Computed values

ReRh2Pt in P4mm was studied in DFT-PBEsol, where its unit cell volume (Z = 2) equals 112.8 Å³.
ZrTi2GeO8 in Pm was studied in MACE-MPA-0 (machine-learned potential), where its unit cell volume equals 216.0 Å³ and its number of atoms in the cell equals 12.